With r2SCAN+rVV10, we obtain for La5Bi4Sb in No. 87 a hull distance of 1 meV atom⁻¹, a cohesive energy of the solid of 4.76 eV atom⁻¹, a density of states at the Fermi energy of 0.07 per eV per atom, a Sommerfeld constant without mass enhancement of 1.7 mJ/(mol K²), a ρ_calc of 7.61 g/cc and a ΔH_f (incl. SOC) of -1.343 eV atom⁻¹. With DFT (r2SCAN), we obtain for Ca2Pd4AlSi3 in No. 115 a hull distance of 44 meV atom⁻¹, a cohesive energy of the solid of 4.62 eV atom⁻¹, a density of states at the Fermi energy of 0.48 per eV per atom, a Sommerfeld constant without mass enhancement of 11.4 mJ/(mol K²) and a ρ_calc of 5.79 g/cc.